Simulation summary

Calculations on Sr2Lu2O5 in Pbam with PET-MAD, harmonic, on a structure that the potential relaxed and DFT didn't yield a first phononic band gap edge ratio from a machine-learned interatomic potential (upper/lower, 1 when there is no gap) of 1.03, a zero-point vibrational energy (ZPVE) from a machine-learning interatomic potential of 49.1 meV atom⁻¹ and a vibrational entropy at 298 K by a learned potential of 225.9 J/(mol K). With a learned potential, harmonic, on a structure that the potential relaxed and DFT didn't, we obtain for CsCl-type YIn a first phononic band gap edge ratio from a machine-learned interatomic potential (upper/lower, 1 when there is no gap) of 1, a zero-point vibrational energy (ZPVE) from a machine-learning interatomic potential of 20.7 meV atom⁻¹ and a vibrational entropy at 298 K by a learned potential of 86.4 J/(mol K). With PET-MAD, harmonic, on a structure that the potential relaxed and DFT didn't, we obtain for Ge2 N4 Zr1 in Pm, no. 6 a first phononic band gap edge ratio from a machine-learned interatomic potential (upper/lower, 1 when there is no gap) of 1, a zero-point vibrational energy (ZPVE) from a machine-learning interatomic potential of 80.5 meV atom⁻¹ and a vibrational entropy at 298 K by a learned potential of 112.7 J/(mol K). Calculations on Au3 Ba4 Ge20 in Pm-3n, no. 223 (element: Ba) with a learned potential, harmonic, on a structure that the potential relaxed and DFT didn't yield a first phononic band gap edge ratio from a machine-learned interatomic potential (upper/lower, 1 when there is no gap) of 1.07, a zero-point vibrational energy (ZPVE) from a machine-learning interatomic potential of 27.1 meV atom⁻¹, a vibrational entropy at 298 K by a learned potential of 1045 J/(mol K), an average vibrational frequency of Ba from a machine-learning potential of 61 cm^-1 and a single-axis rms vibrational amplitude of barium at 298 K with a machine learning interatomic potential of 0.144 Å. With a learned potential, harmonic, on a structure that the potential relaxed and DFT didn't, we obtain for Cs1 F6 P1 in F-43m, no. 216 a first phononic band gap edge ratio from a machine-learned interatomic potential (upper/lower, 1 when there is no gap) of 3.2, a zero-point vibrational energy (ZPVE) from a machine-learning interatomic potential of 70.9 meV atom⁻¹ and a vibrational entropy at 298 K by a learned potential of 219.2 J/(mol K). With PET-MAD, harmonic, on a structure that the potential relaxed and DFT didn't, we obtain for Br3 Mg2 P1 Sn1 in P-3m1, no. 164 a first phononic band gap edge ratio from a machine-learned interatomic potential (upper/lower, 1 when there is no gap) of 1.21, a zero-point vibrational energy (ZPVE) from a machine-learning interatomic potential of 28.1 meV atom⁻¹ and a vibrational entropy at 298 K by a learned potential of 261.8 J/(mol K). With PET-OMat, harmonic, on a structure that the potential relaxed and DFT didn't, we obtain for Ge1 Mn1 O6 Ti2 in P-3, no. 147 a first phononic band gap edge ratio from a machine-learned interatomic potential (upper/lower, 1 when there is no gap) of 1, a zero-point vibrational energy (ZPVE) from a machine-learning interatomic potential of 63.1 meV atom⁻¹ and a vibrational entropy at 298 K by a learned potential of 193 J/(mol K). Calculations on Cu1 Ge1 Si1 Zr1 in P4/nmm, no. 129 with a learned potential, harmonic, on a structure that the potential relaxed and DFT didn't yield a first phononic band gap edge ratio from a machine-learned interatomic potential (upper/lower, 1 when there is no gap) of 1.16, a zero-point vibrational energy (ZPVE) from a machine-learning interatomic potential of 37.5 meV atom⁻¹ and a vibrational entropy at 298 K by a learned potential of 114.8 J/(mol K). Calculations on Cu3 Ge2 Y1 in P4/nmm, no. 129 with PET-MAD, harmonic, on a structure that the potential relaxed and DFT didn't yield a first phononic band gap edge ratio from a machine-learned interatomic potential (upper/lower, 1 when there is no gap) of 1, a zero-point vibrational energy (ZPVE) from a machine-learning interatomic potential of 28.9 meV atom⁻¹ and a vibrational entropy at 298 K by a learned potential of 211.8 J/(mol K). With a learned potential, harmonic, on a structure that the potential relaxed and DFT didn't, we obtain for Mg15 N24 Pb1 Ta8 in P1, no. 1 a first phononic band gap edge ratio from a machine-learned interatomic potential (upper/lower, 1 when there is no gap) of 1.03, a zero-point vibrational energy (ZPVE) from a machine-learning interatomic potential of 74.0 meV atom⁻¹ and a vibrational entropy at 298 K by a learned potential of 850 J/(mol K). Calculations on Na<sub>8</sub>GdGa<sub>6</sub>Ge<sub>5</sub>O<sub>24</sub>(CH<sub>4</sub>)(BH<sub>4</sub>) in P2, no. 3 with a learned potential, harmonic, on a structure that the potential relaxed and DFT didn't yield a first phononic band gap edge ratio from a machine-learned interatomic potential (upper/lower, 1 when there is no gap) of 1.12, a zero-point vibrational energy (ZPVE) from a machine-learning interatomic potential of 97.5 meV atom⁻¹ and a vibrational entropy at 298 K by a learned potential of 1118 J/(mol K). With a learned potential, harmonic, on a structure that the potential relaxed and DFT didn't, we obtain for Au3 Mg2 Sc1 in P-3m1, no. 164 a first phononic band gap edge ratio from a machine-learned interatomic potential (upper/lower, 1 when there is no gap) of 2.15, a zero-point vibrational energy (ZPVE) from a machine-learning interatomic potential of 26.6 meV atom⁻¹ and a vibrational entropy at 298 K by a learned potential of 245.4 J/(mol K). With a learned potential, harmonic, on a structure that the potential relaxed and DFT didn't, we obtain for Hf2Zr3Ir3 in P63/mcm a first phononic band gap edge ratio from a machine-learned interatomic potential (upper/lower, 1 when there is no gap) of 1, a zero-point vibrational energy (ZPVE) from a machine-learning interatomic potential of 23.2 meV atom⁻¹ and a vibrational entropy at 298 K by a learned potential of 320.0 J/(mol K). With a learned potential, harmonic, on a structure that the potential relaxed and DFT didn't, we obtain for Ba6 Hf5 O18 Ti1 in P4/mmm, no. 123 a first phononic band gap edge ratio from a machine-learned interatomic potential (upper/lower, 1 when there is no gap) of 1.16, a zero-point vibrational energy (ZPVE) from a machine-learning interatomic potential of 53.9 meV atom⁻¹ and a vibrational entropy at 298 K by a learned potential of 747 J/(mol K). With a learned potential, harmonic, on a structure that the potential relaxed and DFT didn't, we obtain for Al1 Rh3 Sm3 in Cmcm, no. 63 a first phononic band gap edge ratio from a machine-learned interatomic potential (upper/lower, 1 when there is no gap) of 1.11, a zero-point vibrational energy (ZPVE) from a machine-learning interatomic potential of 23.5 meV atom⁻¹ and a vibrational entropy at 298 K by a learned potential of 287.7 J/(mol K). With a learned potential, harmonic, on a structure that the potential relaxed and DFT didn't, we obtain for Ca24 O32 Sn3 Te1 in Pm-3m, no. 221 a first phononic band gap edge ratio from a machine-learned interatomic potential (upper/lower, 1 when there is no gap) of 1, a zero-point vibrational energy (ZPVE) from a machine-learning interatomic potential of 57.9 meV atom⁻¹ and a vibrational entropy at 298 K by a learned potential of 1182 J/(mol K). With a learned potential, harmonic, on a structure that the potential relaxed and DFT didn't, we obtain for Cu1 Pb1 S3 Y1 in Pnma, no. 62 (element: Pb) a first phononic band gap edge ratio from a machine-learned interatomic potential (upper/lower, 1 when there is no gap) of 1.09, a zero-point vibrational energy (ZPVE) from a machine-learning interatomic potential of 31.2 meV atom⁻¹, a vibrational entropy at 298 K by a learned potential of 215.4 J/(mol K), an average vibrational frequency of Pb from a machine-learning potential of 51 cm^-1 and a single-axis rms vibrational amplitude of lead at 298 K with a machine learning interatomic potential of 0.155 Å. Experimentally, Nb2 O7 Sr2 (Cmc21) has a standard entropy of 232.37 J/(mol K) (298.15 K, low-temperature heat capacity). Calculations on Nb2 O7 Sr2 in Ima2, no. 46 with a learned potential, harmonic, on a structure that the potential relaxed and DFT didn't yield a first phononic band gap edge ratio from a machine-learned interatomic potential (upper/lower, 1 when there is no gap) of 1.13, a zero-point vibrational energy (ZPVE) from a machine-learning interatomic potential of 62.7 meV atom⁻¹ and a vibrational entropy at 298 K by a learned potential of 239 J/(mol K). Calculations on Ba3 Fe1 N4 Ti1 in C2/m, no. 12 with PET-OMat, harmonic, on a structure that the potential relaxed and DFT didn't yield a first phononic band gap edge ratio from a machine-learned interatomic potential (upper/lower, 1 when there is no gap) of 1.05, a zero-point vibrational energy (ZPVE) from a machine-learning interatomic potential of 49.8 meV atom⁻¹ and a vibrational entropy at 298 K by a learned potential of 263.7 J/(mol K). Calculations on Ba3 Fe1 N5 W1 in C2/m, no. 12 with PET-OMat, harmonic, on a structure that the potential relaxed and DFT didn't yield a first phononic band gap edge ratio from a machine-learned interatomic potential (upper/lower, 1 when there is no gap) of 1.05, a zero-point vibrational energy (ZPVE) from a machine-learning interatomic potential of 51.5 meV atom⁻¹ and a vibrational entropy at 298 K by a learned potential of 289 J/(mol K). With PET-OMat, harmonic, on a structure that the potential relaxed and DFT didn't, we obtain for Ir1 O5 Sr3 in C2/c, no. 15 a first phononic band gap edge ratio from a machine-learned interatomic potential (upper/lower, 1 when there is no gap) of 1, a zero-point vibrational energy (ZPVE) from a machine-learning interatomic potential of 48.1 meV atom⁻¹ and a vibrational entropy at 298 K by a learned potential of 238.5 J/(mol K). With a learned potential, harmonic, on a structure that the potential relaxed and DFT didn't, we obtain for CoSnNb2O8 in C2/m a first phononic band gap edge ratio from a machine-learned interatomic potential (upper/lower, 1 when there is no gap) of 1, a zero-point vibrational energy (ZPVE) from a machine-learning interatomic potential of 70.5 meV atom⁻¹ and a vibrational entropy at 298 K by a learned potential of 215 J/(mol K). With PET-MAD, harmonic, on a structure that the potential relaxed and DFT didn't, we obtain for B3 Ta4 in Cmcm, no. 63 a first phononic band gap edge ratio from a machine-learned interatomic potential (upper/lower, 1 when there is no gap) of 2.23, a zero-point vibrational energy (ZPVE) from a machine-learning interatomic potential of 62.0 meV atom⁻¹ and a vibrational entropy at 298 K by a learned potential of 153.3 J/(mol K). With a learned potential, harmonic, on a structure that the potential relaxed and DFT didn't, we obtain for Co1 Ga1 V6 in Pm-3, no. 200 a first phononic band gap edge ratio from a machine-learned interatomic potential (upper/lower, 1 when there is no gap) of 1, a zero-point vibrational energy (ZPVE) from a machine-learning interatomic potential of 39.1 meV atom⁻¹ and a vibrational entropy at 298 K by a learned potential of 213.6 J/(mol K).